First-principles data

Calculations on Ag2NO3 (I-42m) with HSE06 yield a calculated minimum direct energy gap of 2.22 eV.
Calculations on H4TcTi3 (P4/mmm) with r2SCAN yield a heat of formation of -0.54 eV per atom.